compound	space group	functional	result
PtAlO2	R-3m	r²SCAN	cell volume V (hexagonal axes, Z = 3) 124.5 Å³
Ca$_3$TeO$_6$	R$\bar{3}$	MACE-MPA-0 (machine-learned potential)	cell volume V (hexagonal axes) 411.4 Å³; number of formula units Z 3
Be$_6$ZnCdO$_8$	Imm2	MACE-MPA-0+D3(BJ) (machine-learned potential)	cell volume V 287.7 Å³; number of atoms in the cell 32
TaFeCoSi	F-43m	HSE06	cell volume V (Z = 4) 198.2 Å³
LaAuGa$_2$Al$_4$	P4/mmm	mBEEF	cell volume V 154.6 Å³; number of atoms in the cell 8
BaCa4Pd5	P4/mmm	r²SCAN	cell volume V 228.3 Å³; number of formula units Z 1
Cd$_6$HgS$_3$Te$_4$	R3m	Stillinger-Weber (force field)	cell volume V (hexagonal axes, Z = 3) 1250 Å³; volume per atom 29.75 Å³
BaCdBO3	R-3m	HSE06+D3	cell volume V (hexagonal axes, 36 atoms) 631.8 Å³; volume per atom 17.55 Å³
LiCuPO$_4$	I$\bar{4}$	r2SCAN+U	cell volume V 160.3 Å³; number of formula units Z 2; volume per atom 11.45 Å³
Cu$_{20}$Fe$_2$O$_{13}$	R$\bar{3}$m	r2SCAN+U	cell volume V (hexagonal axes, 210 atoms) 2617 Å³; volume per atom 12.46 Å³
MgFeNi2C	P4/mmm	r²SCAN	cell volume V 55.40 Å³; number of formula units Z 1
Y6AlSnC2	Fm-3m	r2SCAN+SOC	cell volume V 932.2 Å³; number of atoms in the cell 40
α-quartz SiO2	P3221	LDA	cell volume V 110.6 Å³; number of atoms in the cell 9; volume per atom 12.29 Å³
Mg$_2$HgZn$_2$Se$_5$	R3m	r2SCAN+SOC	cell volume V (hexagonal axes, 30 atoms) 761.3 Å³
MnFeO$_2$(OH)$_2$	P2$_1$	r2SCAN+U	cell volume V (16 atoms) 135.4 Å³
CoF3	C2/c	r2SCAN+U	cell volume V 192.0 Å³; number of formula units Z 4; volume per atom 12.00 Å³
ZrIn$_2$	Cmmm	r²SCAN	cell volume V (Z = 4) 266.3 Å³; volume per atom 22.19 Å³
Fe$_6$NiIr$_3$	R3m	r²SCAN	cell volume V (hexagonal axes) 387.0 Å³; number of formula units Z 3
Zr$_2$N$_2$S	I4/mmm	rSCAN	cell volume V (Z = 2) 205.3 Å³
ZrN	P$\bar{6}$2m	LDA	cell volume V (6 atoms) 76.12 Å³
Ti$_2$Nb$_4$Zn$_3$C$_3$	C2/c	r²SCAN	cell volume V (48 atoms) 681.1 Å³
CoTi$_5$N$_6$	C2/m	r²SCAN	cell volume V 226.3 Å³; number of formula units Z 2
NaLuSe2	R-3m	MACE-MPA-0 (machine-learned potential)	cell volume V (hexagonal axes, Z = 3) 300.5 Å³; volume per atom 25.04 Å³
InGa3N4	P3m1	PET-MAD-S 1.6 (machine-learned potential)	cell volume V 99.12 Å³; number of formula units Z 1